## LaGa<sub>3</sub>Al intermetallic in I4mm
DFT (PBEsol) results
unit cell volume: 202.0 Å³
number of atoms in the cell: 10

## In<sub>2</sub>NSb in P3m1
DFT (r2SCAN) results
volume of the unit cell (Z = 3): 278.5 Å³

## Ga<sub>3</sub>AlTeSe<sub>3</sub> in P3m1
r2SCAN+D4 results
unit cell volume: 209.5 Å³
number of formula units Z: 1

## In<sub>3</sub>GaAl<sub>2</sub>As<sub>5</sub>P in Cm
PET-MAD-S 1.6 (machine-learned potential) results
cell volume (24 atoms): 602.0 Å³
volume per atom: 25.08 Å³